[DFT (r2SCAN)] Sc4Te3Se in Cmmm: hyperbolic bandwidth = 0.00 eV, avg. Im ε_inter for λ from 800 to 2500 nm = 21
[DFT (r2SCAN)] Ni₃Ir₂Ga₃ in No. 65: hyperbolic bandwidth = 0.00 eV, avg. Im ε_inter for λ from 800 to 2500 nm = 42